Calculated properties

Q: What does a learned potential, quasi-harmonic to first order, on a structure that the potential relaxed and DFT didn't give for Pb₃CuZr₅ (space group P6₃/mcm)?
A: The MLIP-predicted c-axis CTE at 300 K is 14.4 ppm/K.

Q: What does a learned potential, quasi-harmonic to first order, on a structure that the potential relaxed and DFT didn't give for Ca5Rh6Sb6 (space group Im-3m)?
A: The MLIP-predicted c-axis CTE at 300 K is 11.2 ppm/K.

Q: What does a learned potential, quasi-harmonic to first order, on a structure that the potential relaxed and DFT didn't give for NiLaAsN (space group P4/nmm)?
A: The MLIP-predicted c-axis CTE at 300 K is 4.1 ppm/K.

Task: estimate the a learned potential, quasi-harmonic to first order, on a structure that the potential relaxed and DFT didn't result for Cu₂P (space group Fm3̄m).
Answer: MLIP-predicted c-axis CTE at 300 K 15.4 ppm/K

Task: estimate the a learned potential, quasi-harmonic to first order, on a structure that the potential relaxed and DFT didn't result for Rh₆MoLi₄Sb₆ (space group Im3̄m).
Answer: MLIP-predicted c-axis CTE at 300 K 8.8 ppm/K

Task: estimate the a learned potential, quasi-harmonic to first order, on a structure that the potential relaxed and DFT didn't result for HfMgSi (space group P4/nmm).
Answer: MLIP-predicted c-axis CTE at 300 K 14.9 ppm/K

Task: estimate the a learned potential, quasi-harmonic to first order, on a structure that the potential relaxed and DFT didn't result for In₇Pt₃ (space group Im3̄m).
Answer: MLIP-predicted c-axis CTE at 300 K 10.7 ppm/K

Q: What does a learned potential, quasi-harmonic to first order, on a structure that the potential relaxed and DFT didn't give for Nd2LuC6 (space group I4/mmm)?
A: The MLIP-predicted c-axis CTE at 300 K is 2.7 ppm/K.